At the r²SCAN level, RbK2(CO3)2 (space group R-3m) shows a mean Rb Bader volume of 26.6 Å³, a mean K Bader volume of 19.1 Å³, a mean C Bader volume of 3.1 Å³ and a mean O Bader volume of 16.9 Å³.

According to PBEsol, Hg3Mg3S5Te (space group P3m1) has an atomic volume of 25.3 Å3/atom.

According to r²SCAN, PdRhTe (space group Pnma) has an unscreened Drude ħω_p of 3.91 eV, a minimum unscreened plasma energy over polarizations of 3.33 eV, a lowest-energy plasmon of 16.49 eV, a plasmonic figure of merit −ε′/ε″ at 633 nm of 0.13, a total solar absorptance of an opaque surface of 41 % and a VLT (10 nm film) of 25 %.

At the r²SCAN level, VFeAlC (space group P-3m1) shows an electric field gradient Vzz at V of 1.45 ×10²¹ V/m², a η of the EFG at V of 0.00, a V NQCC (absolute value) of 1.82 MHz, a max. NQR freq. (V) of 0.391 MHz, an electric field gradient Vzz at Fe of -2.02 ×10²¹ V/m² and a η of the EFG at Fe of 0.00.

At the r²SCAN level, the BiGa(BO3)2 (001) surface (space group C2) (remark: perhaps lowered by a distortion) shows a surface energy γ of 0.83 J m-2.

At the r²SCAN level, WMoSeS3 (space group P3m1) shows a no of 3.797 and an index of refraction for c-polarized light of 2.416.

According to r²SCAN, Rh2TiGa (space group Fm-3m) has an average Bader charge of Rh of -0.95 e, an average Bader charge of Ti of 1.52 e and an average Bader charge of Ga of 0.38 e.

At the r²SCAN level, WCuAl2 (space group Cmmm) shows an elastic modulus c44 of 106 GPa, an elastic modulus c55 of 43.3 GPa and an elastic modulus c66 of 124 GPa.